Computed values

hybrid DFT (HSE06) gives Mg on Li's site in Li2In2SiSe6 (Cc) (site 4a at 0.21 0.3 0.67) (remark: further charges may be stable) a (+1/0) thermodynamic transition level above the valence band edge of 2.41 eV and a (+1/0) thermodynamic transition level below the conduction band edge of 0.05 eV.
perturbation theory (r²SCAN) gives CuMg2InS4 (I-42m) an ε_inf specified in the AMSET settings of 5.4.
DFT (r2SCAN) gives KSb(PO4)2 (R-3) an elastic tensor component C15 of 1.1 GPa.
DFT (r2SCAN) predicts that Mo6W5V (Immm, No. 71) has a calculated band-gap energy (incl. SOC) of 0.00 eV.